Compound; Symmetry; System; Functional; Remark; Result
Y2AuAl6Ge4; R-3m; -; DFT (r2SCAN); -; DOS at EF with SOC 0.22 per eV per atom
praseodymium bromide Pr₂Br₅; P2₁/m, no. 11; -; hybrid DFT (HSE06); 4f levels left out; calculated lowest direct bandgap 1.07 eV
HfIrZn; Cmcm; -; DFT (r2SCAN); -; V/N 16.7 Å³/atom
brownmillerite-type Sr₂MnGaO₅; -; for T = 300 K; r2SCAN+U; -; "heat-carrier mean free path (median) 27 nm; median vg (heat carriers) 3.2 km/s; median relaxation time of heat-carrying phonons 9.1 ps"
calcium indium tin oxide CaIn₂SnO₆; R3, no. 146; (101̄0) in-plane biaxial strain of +1.5%, no out-of-plane cell relaxation; DFT (LDA); -; "energy relative to the unstrained structure 5.898 meV per atom; direction-averaged in-plane stress σip (positive for tension) 4.741 GPa"
Ga₃AlAs₂Sb₂; P3m1, no. 156; -3% (112̄0) biaxial strain; DFT (PBEsol); -; lattice strain perpendicular to the (112̄0) planes 2.290 %
HfTa₄C₃N; Cm, no. 8; uniaxial [100] strain of +1%; DFT (LDA); -; DOS within ~0.2 eV of EF 0.431 states/eV per atom
Zn6Te5S; Cm; +2% biaxial strain in the (001) plane, other dimensions held; rVV10; -; lowest zone-center optical phonon frequency (negative if imaginary) 28.56 cm⁻¹